1. monoclinic CaNi₃ZnAl [P2/m, monoclinic]: OFR2 unit cell volume 87.36 Å³, number of atoms in the cell 6
2. delta-WN [P6̄m2, hexagonal]: PBE unit cell volume (Z = 1) 20.73 Å³, volume per atom 10.37 Å³
3. cubic NiSc [Pm3̄m, cubic]: PET-OMAD-S (machine-learned potential) unit cell volume 30.40 Å³, number of atoms in the cell 2
4. cubic VWTaRu [F4̄3m, cubic]: r2SCAN unit cell volume 242.2 Å³, number of atoms in the cell 16
5. rhombohedral Ta₃Co₃Al₂ [R32, rhombohedral]: PBEsol unit cell volume (hexagonal axes, 24 atoms) 335.6 Å³
6. hexagonal Fe₂CoPd [P6̄m2, hexagonal]: EAM (force field) unit cell volume 49.40 Å³, number of atoms in the cell 4, volume per atom 12.35 Å³
7. Li2PdBe [F-43m]: r2SCAN unit cell volume (Z = 4) 192.5 Å³
8. La2CoGaSn [P4/mmm]: r2SCAN unit cell volume (Z = 1) 127.7 Å³